First-principles data

According to r²SCAN + spin-orbit coupling, p-type conduction in ordered Ca2Ge0.5Si0.5 (#166) (remark: The undoped crystal's own electrons and holes change the coefficient by 10 μV/K or more up to 10¹⁹ per cm³ at 600 K and up to 10²⁰ at 900 K, and the second set's often at heavier doping and lower temperature too. Those values, of which some even have their sign reversed, hang on the gap, and on giving electrons and holes the same relaxation time. r2SCAN usually makes a gap too narrow) has a Seebeck coefficient at 300 K (doping 1e+18 per cm³) of 812 μV/K, a Seebeck coefficient at 300 K (doping 1e+19 per cm³) of 613 μV/K, a Seebeck coefficient at 300 K (doping 1e+20 per cm³) of 415 μV/K and a Seebeck coefficient at 300 K (doping 1e+21 per cm³) of 222 μV/K.
At the r²SCAN+rVV10 level, Ca3GeSe2S2 (#166) shows a bulk modulus of 61 GPa.
According to SCAN, L12 ZrRh3 (Pm-3m) (+2.4% biaxial strain in the (111) plane) has a density of states within about 0.2 eV of the Fermi level of 0.850 states/eV per atom, a mean Fermi velocity of 4.447 10⁵ m/s, an energy relative to the unstrained cell of 24.86 meV/atom and a mean in-plane stress, positive in tension of 10.57 GPa.
According to r2SCAN, the Eu-Sn compound EuSn (#63) has a plasma frequency of 2.44 eV, a rms Fermi velocity of 3.32 ×10⁵ m/s, a resistivity times mean free path of 30.6 ×10⁻¹⁶ Ω m², a lowest plasma frequency of 1.86 eV, a highest plasma frequency of 2.85 eV and a resistivity times mean free path along best axis of 21.7 ×10⁻¹⁶ Ω m².
According to r2SCAN, the Ce-Pt-In compound Ce2PtIn8 (#123) has a density of 8.50 g/cm³.
At the r²SCAN with HSE06's shift level, 82.4SnO2·17.6In2O3 glass (remark: a learned potential made the glass) shows a refractive index at 633 nm of 2.097.
At the LDA level, the (11-20) face of Fe-Co-Ni compound FeCoNi3 (#160) (4.9 Å film) shows a density of states within about 0.2 eV of the Fermi level of 1.306 states/eV per atom, a spin polarisation near the Fermi level of -73.26 % and a largest spin moment on one atom of 2.996 μB.
According to r²SCAN shifted to the HSE06 gap, TlCrS2 (P21/m) has a refractive index at long wavelengths of 3.15, an electronic permittivity of 9.91, a refractive index at 589 nm of 3.96, a birefringence at long wavelengths of 0.156, a birefringence at 589 nm of 0.202 and an onset of direct absorption at 1 per μm of 1.53 eV.
According to r2SCAN, MnPt12Ga3 (P4/mmm) has a states at the Fermi level of 0.76 per eV per atom.
At the HSE06 level, LaYCu2O2Se2 (P4mm) shows an electronic permittivity of 6.51, a refractive index of 2.55, a birefringence of 0.186, a reflectance below the gap of 0.191 and an electronic polarisability of 21.3 Å³ per formula unit.
At the r²SCANh level, Sr16AlRh7Ta8O48 (I4/m) shows a volume of 12.3 Å³ per atom.
According to r2SCAN, the V-Ni-Cu compound V2Ni9Cu (#123) has a volume of 10.8 Å³ per atom.